First-principles data

C2InSTi4 [P-6m2, No. 187]
functional: DFT (r2SCAN)
volume of the unit cell: 110.0 Å³
number of atoms in the cell: 8

K7S18Sc15 [R-3, No. 148]
functional: r²SCAN+rVV10
unit cell volume (hexagonal axes, Z = 3): 3054 Å³
volume per atom: 25.45 Å³